Calculations on In3YSb2S6 (space group Cm, no. 8) with MACE-MPA-0 (machine-learned potential) yield a shear modulus (Hill average) of 15.90 GPa, a Young's modulus (Hill average) of 41.10 GPa, a Poisson's ratio (Hill average) of 0.292, a longitudinal speed of sound in a polycrystal of 3.448 km/s, a transverse speed of sound in a polycrystal of 1.868 km/s and an elastic Debye temperature of 208.4 K. Calculations on Sr2TaVO6 (space group I4/m, no. 87) with r²SCAN+U yield a bulk over shear modulus of 1.77, a longitudinal sound speed of 6.72 km/s, a transverse sound speed of 3.81 km/s, a mean sound speed of 4.24 km/s, a Debye temperature of 544 K and a minimum lattice thermal conductivity of 1.5 W/(m K). Calculations on a Ba vacancy (Vac_Ba) in Ba2VN3 (space group Cmce, no. 64) (8f lattice site located at 0, 0.06, 0.15) with HSE06 hybrid DFT (remark: further charges may be stable) yield a transition level above valence band (-1/-2) of 0.49 eV and a transition level below conduction band (-1/-2) of 1.92 eV. With N12, we obtain for La2NiFeSi4 (space group Amm2) a formation energy of -0.9 eV per atom. Calculations on TaNiTe5 (space group Cmcm, no. 63) with HSE06 with spin–orbit coupling yield a undoped conductivity over relaxation time (c, 300 K) of 130 ×10¹⁸ per Ω m s, a undoped conductivity over relaxation time (c, 600 K) of 130 ×10¹⁸ per Ω m s and a undoped conductivity over relaxation time (c, 900 K) of 140 ×10¹⁸ per Ω m s. With r2SCAN meta-GGA, we obtain for Nb3Cu (space group Pm-3n, no. 223) a volume of 17 Å³ per atom. Calculations on LiMn3(HPO4)2(PO4) (space group C2/c, no. 15) with r²SCAN+U yield an electrons per atom (filled shells, Mn 3d) of 5.2, a band centre from the valence band top (filled shells, Mn 3d) of -2.16 eV, an electrons per atom (filled shells, H 1s) of 0.4, a band centre from the valence band top (filled shells, H 1s) of -9.24 eV, an electrons per atom (filled shells, P 3p) of 1.1 and a band centre from the valence band top (filled shells, P 3p) of -6.45 eV. Calculations on electron transport in PbZrO3 (space group Pnma, no. 62) with HSE06 with spin–orbit coupling yield a highest power factor over relaxation time (600 K) of 19 ×10¹⁰ W/(m K² s) and a highest power factor over relaxation time (900 K) of 34 ×10¹⁰ W/(m K² s). With r2SCAN meta-GGA, we obtain for W2BeB (space group Amm2, no. 38) a states at the Fermi level of 0.37 per eV per atom. With r2SCAN meta-GGA, we obtain for MgZrCuAg (space group F-43m, no. 216) a mean Bader charge (Mg) of 1.55 e, a mean Bader charge (Zr) of 1.42 e, a mean Bader charge (Cu) of -1.33 e and a mean Bader charge (Ag) of -1.64 e. Calculations on Ca4Au3Ge (space group I4/mmm, no. 139) with r2SCAN meta-GGA yield a width of hyperbolic range of 0.00 eV and a mean interband ε2 from 800 to 2500 nm of 41. With r2SCAN meta-GGA, we obtain for CrPt2In (space group P4/mmm, no. 123) (ε_biax = +1.2% in the (001) plane) a largest spin moment on one atom of 3.806 μB, an energy relative to the unstrained cell of 2.415 meV/atom and a mean in-plane stress, positive in tension of 1.796 GPa. With r2SCAN meta-GGA, we obtain for LaWGe3 (space group P6_3/mmc, no. 194) a reflectance (450 nm) of 52 %, a reflectance (550 nm) of 50 %, a reflectance (633 nm) of 47 % and a reflectance (650 nm) of 47 %. Calculations on antifluorite K2ReBr6 (space group Fm-3m) with r²SCAN+rVV10 shifted to the HSE06 gap yield a direct absorption at 589 nm of 0.00 per μm and an efficiency of an ideal solar cell 0.5 μm thick by direct absorption of 3.1 %. Calculations on GaB4P4Sb (space group Imm2) with PET-OMAD-S (machine-learned potential) (remark: without LO-TO splitting) yield a highest zone-center phonon frequency of 728 cm⁻¹. With HSE06 hybrid DFT, we obtain for MgZrPd2Bi2 (space group I-42d) a computed band gap of 0.0 eV. Calculations on SrNpVO6 (space group P312) with r2SCAN meta-GGA yield a hole mass (in the ab plane) of 2.2 m_e and a hole mass (along c) of 5.7 m_e. Calculations on the (001) surface of Sr3AgIn (space group Cmcm) (11.3 Å film) with GAM yield a work function of 2.8 eV. With r2SCAN meta-GGA, we obtain for Y5Ni19 (space group R-3m, no. 166) a formation energy of -0.3 eV per atom. With r²SCAN+rVV10, we obtain for GeTeSe (space group C2/m, no. 12) (calculated at 600 K) a frequency below which heat is carried (50%) of 60 cm-1 and a frequency below which heat is carried (90%) of 103 cm-1. With r2SCAN meta-GGA, we obtain for the LuSF (01-18) surface (space group R-3m, no. 166) a surface energy of 0.8 J/m². Calculations on InGaSiF6 (space group P3m1, no. 156) with r2SCAN meta-GGA (remark: signs depend on the cell's orientation) yield a second-harmonic coefficient (d33) of 2.17 pm/V, a second-harmonic coefficient (d22) of -0.23 pm/V and a second-harmonic coefficient (d31) of 0.21 pm/V. Calculations on Nb4W2CoNi (space group R-3m) with DFT (PBEsol) yield a net magnetic moment of 0.1 μB per atom. Calculations on cubic LiF (100) on top of cubic BAs (110) with r²SCAN+rVV10 yield a work of separation of 0.225 J/m², a shortest distance across of 2.99 Å and an interface dipole of -0.308 eV.